DFT results

With r²SCAN, we obtain for HoCuAl in P-62m an electrons per atom (filled shells, Ho 5d) of 2.2, a band centre from the Fermi level (filled shells, Ho 5d) of -2.20 eV, an electrons per atom (filled shells, Cu 3d) of 9.7, a band centre from the Fermi level (filled shells, Cu 3d) of -3.52 eV, an electrons per atom (filled shells, Al 3p) of 2.5 and a band centre from the Fermi level (filled shells, Al 3p) of -2.58 eV.